Calculated properties

[hybrid DFT (HSE06)] monoclinic Na₂MgZrSe₄ (space group P2/m): cell volume V (Z = 1) = 184.4 Å³
[TPSS] fcc Cu: cell volume V (4 atoms) = 45.66 Å³
[r2SCAN+rVV10] thortveitite-type Mn₂P₂O₇: cell volume V = 249.5 Å³, number of formula units Z = 2, volume per atom = 11.34 Å³
[r2SCAN+U] orthorhombic Fr₂CoF₅ (space group Pmmm): cell volume V (8 atoms) = 182.3 Å³
[DFT (r2SCAN)] tetragonal Er₅Ir₄Si₁₀ (space group P4/mbm): cell volume V (Z = 2) = 664.2 Å³, volume per atom = 17.48 Å³
[DFT-PBE] AuReO4 (space group Cmcm): cell volume V (24 atoms) = 555.4 Å³, volume per atom = 23.14 Å³
[LAK] ceria (CeO2) (space group Fm-3m): cell volume V (12 atoms) = 165.7 Å³
[SG4] tetragonal ordered SrSe₀.₅Te₀.₅ (space group P4/mmm): cell volume V (4 atoms) = 132.5 Å³